Simulation summary

ZrV2SnSe8 (space group P-3m1), ferromagnetically ordered by rev-vdW-DF2 => lattice parameter a 3.639 angstrom, lattice parameter c 23.81 angstrom, D_calc 5.737 g/cm3, nearest-neighbor distance averaged over all atoms 2.614 angstrom
Sc2GaN3 (space group Immm) by r2SCAN => lattice parameter a 3.125 angstrom, lattice parameter b 4.492 angstrom, lattice parameter c 9.280 angstrom, D_calc 5.140 g/cm3, nearest-neighbor distance averaged over all atoms 2.177 angstrom, shortest Ga–neighbor distance in the first coordination shell 2.161 angstrom